First-principles data

Calculations on a-Mo44Ti10W6B40 (at.%) with r²SCAN (remark: a learned potential made the glass) yield a states at Fermi level of 0.47 per eV per atom and a bare Sommerfeld coefficient of 1.3 ×10⁻⁴ k_B/K per atom. With r²SCAN, we obtain for Zr50Al19Si31 metallic glass (at.%) (remark: a learned potential made the glass) a states at Fermi level of 0.53 per eV per atom and a bare Sommerfeld coefficient of 1.6 ×10⁻⁴ k_B/K per atom. Calculations on SmZnTl (space group P63/mmc) with r²SCAN (remark: 4f levels left out) yield a states at Fermi level of 0.42 per eV per atom, an unenhanced Sommerfeld coefficient of 2.97 mJ/(mol K²), a density of 9.74 g/cm³ and a states at Fermi level with spin-orbit coupling of 0.42 per eV per atom. With r²SCAN, we obtain for Ca70Mg30 metallic glass (remark: a learned potential made the glass) a states at Fermi level of 0.96 per eV per atom and a bare Sommerfeld coefficient of 2.8 ×10⁻⁴ k_B/K per atom. Calculations on EuCrAmZrO6 (space group F-43m) with r²SCAN+U yield a states at Fermi level of 0.80 per eV per atom, an unenhanced Sommerfeld coefficient of 18.8 mJ/(mol K²), a density of 8.31 g/cm³, a formation energy with spin-orbit coupling of -3.186 eV/atom and a states at Fermi level with spin-orbit coupling of 0.99 per eV per atom. With r²SCAN, we obtain for a-Zr50N40Ir10 (remark: a learned potential made the glass) a states at Fermi level of 0.37 per eV per atom and a bare Sommerfeld coefficient of 1.05 ×10⁻⁴ k_B/K per atom. Calculations on Ni60Hf31Ta9 metallic glass (at.%) with r²SCAN (remark: a learned potential made the glass; some cells are partly ordered) yield a states at Fermi level of 0.71 per eV per atom and a bare Sommerfeld coefficient of 2.0 ×10⁻⁴ k_B/K per atom. With r²SCAN, we obtain for Ti51Hf26Nb18Al5 metallic glass (at.%) (remark: a learned potential made the glass; some cells are partly ordered) a states at Fermi level of 1.1 per eV per atom and a bare Sommerfeld coefficient of 3.1 ×10⁻⁴ k_B/K per atom.